Computed values

We ran r2SCAN+rVV10 shifted to the HSE06 gap on Ba3Bi4 in Fdd2, no. 43 and found that its theoretical absorption onset relative to the band gap is 0.20 eV, its lowest photon energy with direct absorption coefficient α_dir ≥ 10 μm⁻¹ is 1.05 eV, its optical absorption coefficient for vertical transitions at a wavelength of 589 nm is 27 per μm and its maximum theoretical PV efficiency for a 0.5-micrometer-thick absorber (direct absorption only) is 12.1 %.
We ran r2SCAN+rVV10 shifted to the HSE06 gap on InS2Sn in P-1, no. 2 and found that its theoretical absorption onset relative to the band gap is 0.23 eV, its lowest photon energy with direct absorption coefficient α_dir ≥ 10 μm⁻¹ is 1.21 eV, its optical absorption coefficient for vertical transitions at a wavelength of 589 nm is 17 per μm and its maximum theoretical PV efficiency for a 0.5-micrometer-thick absorber (direct absorption only) is 23.2 %.